Simulation summary

BeSm3CrS7 (space group P63) / PBE / unit cell volume (24 atoms): 499.4 Å³
Hf3ZrS3Se5 (space group Cm) / MACE-MPA-0+D3(BJ) (machine-learned potential) / conventional cell volume: 556.2 Å³ / number of atoms in the cell: 24
ordered ZrCd0.5Zn0.5 (space group Fm-3m) / r2SCAN / unit-cell volume (16 atoms): 320.2 Å³
Co2NiSi6 (space group P-3m1) / PET-OMat-S (machine-learned potential) / unit-cell volume (Z = 1): 116.0 Å³
Pd2Ni2GeSi3 (space group Pm) / MACE-MPA-0 (machine-learned potential) / unit cell volume: 110.0 Å³ / number of formula units Z: 1
Cu3In (space group P-3m1) / PET-MAD-S 1.6 (machine-learned potential) / cell volume: 58.38 Å³ / number of atoms in the cell: 4
ordered Zr0.5Ti0.5Rh (space group Cmcm) / r2SCAN / unit-cell volume: 263.7 Å³ / number of atoms in the cell: 16
MgTe (space group Cm) / PBEsol / unit cell volume: 400.5 Å³ / number of atoms in the cell: 12 / volume per atom: 33.38 Å³
Y5CoHg4 (space group P4/mmm) / PBEsol / unit-cell volume (10 atoms): 232.5 Å³
Cu3ZrO4 (space group P1) / r2SCAN / unit-cell volume: 881.6 Å³ / number of formula units Z: 10
HgAlSI (space group P3m1) / LDA / unit cell volume: 107.8 Å³ / number of formula units Z: 1
Ca8Pd (space group Fm-3m) / mBEEF / unit cell volume (Z = 4): 1494 Å³
RhNi (space group R-3m) / PBEsol / volume of the conventional unit cell (hexagonal axes): 73.35 Å³ / number of formula units Z: 3
ordered ZnSe0.25Te0.75 (space group R3m) / PBEsol / cell volume V (hexagonal axes, 24 atoms): 637.2 Å³
ZrTa2Ge6 (space group C222) / PET-MAD-S 1.6 (machine-learned potential) / unit-cell volume (18 atoms): 299.7 Å³
CuRuTeO6 (space group C2/c) / r2SCAN / unit-cell volume (Z = 4): 404.6 Å³
Mg4Au3Sb (space group I4/mmm) / LDA / unit cell volume (16 atoms): 290.7 Å³ / volume per atom: 18.17 Å³
SnP2Se2S4 (space group P1) / rev-vdW-DF2 / volume of the conventional unit cell (9 atoms): 214.2 Å³ / volume per atom: 23.80 Å³
antifluorite Li2O / vdW-DF-cx / unit-cell volume (Z = 4): 99.00 Å³
LiSbSe2 (space group C2/c) / r2SCAN / unit cell volume: 389.6 Å³ / number of atoms in the cell: 16
3R-MoSeS (space group R3m) / r2SCAN+rVV10 / cell volume (hexagonal axes): 172.9 Å³ / number of formula units Z: 3
LaIBr (space group P21/m) / vdW-DF-C09 / unit cell volume: 211.3 Å³ / number of formula units Z: 2
LaRhGa2 (space group Cmcm) / r2SCAN / volume of the conventional unit cell (Z = 4): 321.4 Å³
CuZn2 (space group Pnma) / r2SCAN / volume of the unit cell (12 atoms): 154.8 Å³